YBaF5 in C2/c was studied in r2SCAN meta-GGA, where its elastic constant (C11) equals 136 GPa, its elastic constant (C12) equals 50.5 GPa, its elastic constant (C13) equals 67.3 GPa, its elastic constant (C22) equals 129 GPa, its elastic constant (C23) equals 51.6 GPa and its elastic constant (C33) equals 106 GPa.
IrCo2 in Immm was studied in r2SCAN meta-GGA, where its states at Fermi level with spin-orbit coupling equals 0.81 per eV per atom and its cohesive energy with spin-orbit coupling equals 5.16 eV/atom.
NbSnScO6 in P42nm was studied in r2SCAN meta-GGA, where its mean phonon frequency (Sc) equals 270 cm-1, its mean phonon frequency (Sn) equals 205 cm-1, its mean phonon frequency (Nb) equals 237 cm-1 and its mean phonon frequency (O) equals 440 cm-1.
Within HSE06 hybrid DFT, F_{S} in GaLu5S9 in P-1 (atomic position 2i: 0.09, 0.98, 0.81) is found to have a transition level above valence band (+1/0) of 2.71 eV and a transition level below conduction band (+1/0) of 0.05 eV.
Within r2SCAN meta-GGA, PdCaSr in P21/c is found to have an elastic constant (C46) of -0.6 GPa.
Within r2SCAN meta-GGA, FeAsS in P21/c (at 3 GPa) is found to have an elastic Debye temperature of 624.9 K.
SnO5S in C2/c was studied in r2SCAN meta-GGA, where its nearest neighbours (S–O) equals 1.47 Å and its nearest neighbours (Sn–O) equals 1.92 Å.
Within r2SCAN+rVV10, BiCuSe3 in C2/m is found to have a plasma frequency of 2.15 eV, a rms Fermi velocity of 3.88 ×10⁵ m/s, a resistivity times mean free path of 45.3 ×10⁻¹⁶ Ω m², a lowest plasma frequency of 0.96 eV, a highest plasma frequency of 3.37 eV and a resistivity times mean free path along best axis of 20.3 ×10⁻¹⁶ Ω m².
Within TASK, TiAu3NaS4 in P-43m is found to have a hole mass (harmonic mean over directions) of 0.513 m_e.
Within r2SCAN meta-GGA, WNbTa in C2/m is found to have a reflectance (450 nm) of 52 %, a reflectance (550 nm) of 54 %, a reflectance (633 nm) of 55 % and a reflectance (650 nm) of 56 %.
Within r2SCAN+rVV10, tungsten disilicide (001)/PaAs2(001) is found to have a work of separation of 1.90 J/m², a shortest distance across of 2.39 Å and a contact potential of 0.01 eV.
Bi2Ba5O2 in P4/mmm was studied in r2SCAN+rVV10, where its rms displacement at 298 K (Ba, c) equals 0.133 Å, its rms displacement at 298 K (Ba, perpendicular to c) equals 0.133 Å, its rms displacement at 298 K (Bi, c) equals 0.115 Å, its rms displacement at 298 K (Bi, perpendicular to c) equals 0.120 Å, its rms displacement at 298 K (O, c) equals 0.105 Å and its rms displacement at 298 K (O, perpendicular to c) equals 0.126 Å.